Computed values

Q: What does vdW-DF-cx give for AgAuLa₂Si₂ (P6̄m2) (remark: doubtful: it includes the strain energy of another functional's geometry)?
A: The ΔE_f is -0.70 eV/atom.

Q: What does r2SCAN give for Y5Sc4Al4 (C2/m)?
A: The ΔE_f is -0.29 eV/atom.

Task: estimate the PBEsol result for AuNiRhTa (I4̄m2).
Answer: ΔE_f -0.34 eV/atom

Q: What does PBEsol give for Sr2Mg2Ag2Si3Ge (C2)?
A: The ΔE_f is -0.41 eV/atom.